With r²SCAN, we obtain for Ag2Co3La8 (No. 10) a hull distance of 94 meV/atom, an energy of cohesion of 3.98 eV per atom, a total DOS at the Fermi energy of 0.86 per eV per atom, a bare electronic specific heat coefficient γ of 26.5 mJ/(mol K²) and a density ρ of 6.41 g/cm³.
With r²SCAN, we obtain for Sr3In2Sn3 (Cmcm) a hull distance of 56 meV/atom, an energy of cohesion of 3.11 eV per atom, a total DOS at the Fermi energy of 0.27 per eV per atom, a bare electronic specific heat coefficient γ of 5.04 mJ/(mol K²), a density ρ of 5.54 g/cm³ and a ΔEf with SOC of -0.620 eV per atom.
Calculations on AgPt9Zr2 (No. 123) with r²SCAN yield a hull distance of 8 meV/atom, an energy of cohesion of 6.21 eV per atom, a total DOS at the Fermi energy of 0.70 per eV per atom, a bare electronic specific heat coefficient γ of 19.7 mJ/(mol K²), a density ρ of 17.62 g/cm³ and a ΔEf with SOC of -0.735 eV per atom.
Calculations on PtRe6Rh (No. 187) with r²SCAN yield a hull distance of 0.0 meV/atom, an energy of cohesion of 7.27 eV per atom, a total DOS at the Fermi energy of 0.51 per eV per atom, a bare electronic specific heat coefficient γ of 9.68 mJ/(mol K²), a density ρ of 20.21 g/cm³ and a ΔEf with SOC of -0.203 eV per atom.
Calculations on Ga2SiSr2 (No. 12) with r²SCAN yield a hull distance of 58 meV/atom, an energy of cohesion of 3.32 eV per atom, a total DOS at the Fermi energy of 0.30 per eV per atom, a bare electronic specific heat coefficient γ of 3.55 mJ/(mol K²) and a density ρ of 4.29 g/cm³.
With r²SCAN, we obtain for As2Si2TaV (No. 99) a hull distance of 17 meV/atom, an energy of cohesion of 5.11 eV per atom, a total DOS at the Fermi energy of 0.22 per eV per atom, a bare electronic specific heat coefficient γ of 3.06 mJ/(mol K²), a density ρ of 7.98 g/cm³ and a ΔEf with SOC of -0.492 eV per atom.
Calculations on Ni7Pt5 (No. 1) with r²SCAN yield a hull distance of 39 meV/atom, an energy of cohesion of 5.16 eV per atom, a total DOS at the Fermi energy of 0.79 per eV per atom, a bare electronic specific heat coefficient γ of 22.4 mJ/(mol K²), a density ρ of 14.91 g/cm³ and a ΔEf with SOC of -0.073 eV per atom.
Calculations on Ga6MgSr12 (No. 204) with r²SCAN yield a hull distance of 69 meV/atom, an energy of cohesion of 2.39 eV per atom, a total DOS at the Fermi energy of 0.70 per eV per atom, a bare electronic specific heat coefficient γ of 31.5 mJ/(mol K²) and a density ρ of 3.34 g/cm³.
Calculations on Al5Mn6Ti (No. 71) with r²SCAN yield a hull distance of 17 meV/atom, an energy of cohesion of 3.81 eV per atom, a total DOS at the Fermi energy of 0.47 per eV per atom, a bare electronic specific heat coefficient γ of 13.4 mJ/(mol K²) and a density ρ of 4.98 g/cm³.
With r²SCAN, we obtain for Ru5Rh4 (I4/mmm) a hull distance of 42 meV/atom, an energy of cohesion of 5.88 eV per atom, a total DOS at the Fermi energy of 0.87 per eV per atom, a bare electronic specific heat coefficient γ of 18.45 mJ/(mol K²) and a density ρ of 12.43 g/cm³.
Calculations on Mn2FePt8 (C2/m) with r²SCAN yield a hull distance of 74 meV/atom, an energy of cohesion of 5.53 eV per atom, a total DOS at the Fermi energy of 0.78 per eV per atom, a bare electronic specific heat coefficient γ of 20.2 mJ/(mol K²), a density ρ of 17.5 g/cm³ and a ΔEf with SOC of -0.373 eV per atom.
Calculations on BrCl8Np2 (No. 12) with r2SCAN+rVV10 yield a hull distance of 113 meV/atom, an energy of cohesion of 3.86 eV per atom, a total DOS at the Fermi energy of 0.33 per eV per atom, a bare electronic specific heat coefficient γ of 8.6 mJ/(mol K²), a density ρ of 3.92 g/cm³ and a ΔEf with SOC of -1.882 eV per atom.
Calculations on AgGaIn2Sc4 (No. 166) with r²SCAN yield a hull distance of 52 meV/atom, an energy of cohesion of 3.81 eV per atom, a total DOS at the Fermi energy of 0.80 per eV per atom, a bare electronic specific heat coefficient γ of 15.12 mJ/(mol K²) and a density ρ of 5.82 g/cm³.
With r²SCAN, we obtain for SrMg6Sn2 (P4/mmm) a hull distance of 49 meV/atom, an energy of cohesion of 2.33 eV per atom, a total DOS at the Fermi energy of 0.30 per eV per atom, a bare electronic specific heat coefficient γ of 6.30 mJ/(mol K²), a density ρ of 3.37 g/cm³ and a ΔEf with SOC of -0.262 eV per atom.
With r²SCAN, we obtain for FeRh3Zr4 (No. 123) a hull distance of 59 meV/atom, an energy of cohesion of 6.10 eV per atom, a total DOS at the Fermi energy of 0.66 per eV per atom, a bare electronic specific heat coefficient γ of 12.40 mJ/(mol K²) and a density ρ of 8.70 g/cm³.
Calculations on BaLaPt2 (No. 123) with r²SCAN yield a hull distance of 49 meV/atom, an energy of cohesion of 5.37 eV per atom, a total DOS at the Fermi energy of 0.51 per eV per atom, a bare electronic specific heat coefficient γ of 4.80 mJ/(mol K²), a density ρ of 10.52 g/cm³ and a ΔEf with SOC of -0.975 eV per atom.
With r²SCAN, we obtain for Pd6PtIn2 (Fmmm) a hull distance of 65 meV/atom, an energy of cohesion of 4.28 eV per atom, a total DOS at the Fermi energy of 0.44 per eV per atom, a bare electronic specific heat coefficient γ of 9.36 mJ/(mol K²), a density ρ of 12.28 g/cm³ and a ΔEf with SOC of -0.379 eV per atom.
Calculations on Ru3Y4 (No. 217) with r²SCAN yield a hull distance of 1 meV/atom, an energy of cohesion of 5.38 eV per atom, a total DOS at the Fermi energy of 0.48 per eV per atom, a bare electronic specific heat coefficient γ of 7.91 mJ/(mol K²) and a density ρ of 7.18 g/cm³.
Calculations on CHf3Se3 (No. 11) with r²SCAN yield a hull distance of 29 meV/atom, an energy of cohesion of 6.28 eV per atom, a total DOS at the Fermi energy of 0.20 per eV per atom, a bare electronic specific heat coefficient γ of 3.36 mJ/(mol K²), a density ρ of 9.58 g/cm³ and a ΔEf with SOC of -1.381 eV per atom.
With r²SCAN, we obtain for Ga5Zn2 (No. 15) a hull distance of 95 meV/atom, an energy of cohesion of 2.35 eV per atom, a total DOS at the Fermi energy of 0.31 per eV per atom, a bare electronic specific heat coefficient γ of 5.11 mJ/(mol K²) and a density ρ of 6.63 g/cm³.
Calculations on Y3Se2 (P-3m1) with r2SCAN+rVV10 yield a hull distance of 39 meV/atom, an energy of cohesion of 5.29 eV per atom, a total DOS at the Fermi energy of 0.60 per eV per atom, a bare electronic specific heat coefficient γ of 7.05 mJ/(mol K²) and a density ρ of 5.38 g/cm³.
With r²SCAN, we obtain for CoMnP2Sc (No. 119) a hull distance of 159 meV/atom, an energy of cohesion of 4.65 eV per atom, a total DOS at the Fermi energy of 0.47 per eV per atom, a bare electronic specific heat coefficient γ of 5.50 mJ/(mol K²) and a density ρ of 5.73 g/cm³.
With r²SCAN, we obtain for NiPt2Te4 (No. 12) a hull distance of 104 meV/atom, an energy of cohesion of 3.85 eV per atom, a total DOS at the Fermi energy of 0.45 per eV per atom, a bare electronic specific heat coefficient γ of 7.42 mJ/(mol K²), a density ρ of 10.12 g/cm³ and a ΔEf with SOC of -0.235 eV per atom.
With r²SCAN, we obtain for Ba2BiO6Sr (No. 14) a hull distance of 62 meV/atom, an energy of cohesion of 4.71 eV per atom, a total DOS at the Fermi energy of 0.43 per eV per atom, a bare electronic specific heat coefficient γ of 10.2 mJ/(mol K²), a density ρ of 6.40 g/cm³ and a ΔEf with SOC of -2.143 eV per atom.
Calculations on C2PbTh3 (No. 194) with r²SCAN yield a hull distance of 0.0 meV/atom, an energy of cohesion of 6.48 eV per atom, a total DOS at the Fermi energy of 0.46 per eV per atom, a bare electronic specific heat coefficient γ of 6.48 mJ/(mol K²), a density ρ of 10.82 g/cm³ and a ΔEf with SOC of -0.518 eV per atom.
With r²SCAN, we obtain for GaRhSn (No. 216) a hull distance of 86 meV/atom, an energy of cohesion of 4.26 eV per atom, a total DOS at the Fermi energy of 0.50 per eV per atom, a bare electronic specific heat coefficient γ of 3.51 mJ/(mol K²), a density ρ of 8.51 g/cm³ and a ΔEf with SOC of -0.411 eV per atom.
With r²SCAN, we obtain for PaPSe (I4/mmm) a hull distance of 13 meV/atom, an energy of cohesion of 5.49 eV per atom, a total DOS at the Fermi energy of 0.69 per eV per atom, a bare electronic specific heat coefficient γ of 4.86 mJ/(mol K²), a density ρ of 8.87 g/cm³ and a ΔEf with SOC of -1.406 eV per atom.
With r²SCAN, we obtain for Ba2In3Ir2 (No. 12) a hull distance of 63 meV/atom, an energy of cohesion of 4.09 eV per atom, a total DOS at the Fermi energy of 0.40 per eV per atom, a bare electronic specific heat coefficient γ of 6.65 mJ/(mol K²), a density ρ of 9.06 g/cm³ and a ΔEf with SOC of -0.432 eV per atom.
With r²SCAN, we obtain for CoCuHfIn (No. 216) a hull distance of 39 meV/atom, an energy of cohesion of 4.57 eV per atom, a total DOS at the Fermi energy of 0.32 per eV per atom, a bare electronic specific heat coefficient γ of 3.00 mJ/(mol K²), a density ρ of 10.95 g/cm³ and a ΔEf with SOC of -0.221 eV per atom.
Calculations on B6Ta2TiV2 (No. 65) with r²SCAN yield a hull distance of 31 meV/atom, an energy of cohesion of 7.03 eV per atom, a total DOS at the Fermi energy of 0.20 per eV per atom, a bare electronic specific heat coefficient γ of 5.2 mJ/(mol K²), a density ρ of 8.96 g/cm³ and a ΔEf with SOC of -0.929 eV per atom.
Calculations on Al2PdPt2 (No. 127) with r²SCAN yield a hull distance of 77 meV/atom, an energy of cohesion of 5.44 eV per atom, a total DOS at the Fermi energy of 0.33 per eV per atom, a bare electronic specific heat coefficient γ of 3.85 mJ/(mol K²), a density ρ of 12.3 g/cm³ and a ΔEf with SOC of -0.882 eV per atom.
With r²SCAN, we obtain for Cu4NiZn4 (No. 139) a hull distance of 30 meV/atom, an energy of cohesion of 3.01 eV per atom, a total DOS at the Fermi energy of 0.34 per eV per atom, a bare electronic specific heat coefficient γ of 7.29 mJ/(mol K²) and a density ρ of 8.72 g/cm³.